Simulation summary

When B2 FeCo is calculated with PBEsol, quasi-harmonic to first order, at constant pressure, with the electrons' part, if any, the heat capacity at constant pressure at 300 K by PBEsol is 46.8 J/(mol K).

When A15 Mo3Ir is calculated with PBEsol, quasi-harmonic to first order, at constant pressure, with the electrons' part, if any, the heat capacity at constant pressure at 300 K by PBEsol is 99.6 J/(mol K).

Measurements on SiO2 (C2/c) find a heat capacity of 45.43 J/(mol K) (coesite, 298 K). When coesite (silicon dioxide) (SiO2) in C2/c, no. 15 is calculated with PBEsol, quasi-harmonic to first order, at constant pressure, with the electrons' part, if any, the heat capacity at constant pressure at 300 K by PBEsol is 45.3 J/(mol K).

When L10 CoPt in P4/mmm is calculated with PBEsol, quasi-harmonic to first order, at constant pressure, with the electrons' part, if any, the heat capacity at constant pressure at 300 K by PBEsol is 50.0 J/(mol K).

When LaGe in Pnma is calculated with PBEsol, quasi-harmonic to first order, at constant pressure, with the electrons' part, if any, the heat capacity at constant pressure at 300 K by PBEsol is 50.4 J/(mol K).

When Sr8Pd in Fm-3m is calculated with PBEsol, quasi-harmonic to first order, at constant pressure, with the electrons' part, if any, the heat capacity at constant pressure at 300 K by PBEsol is 231.3 J/(mol K).

We ran PBEsol, quasi-harmonic to first order, at constant pressure, with the electrons' part, if any on Mg4B6O12Te in I-43m and found that its heat capacity at constant pressure at 300 K by PBEsol is 334 J/(mol K).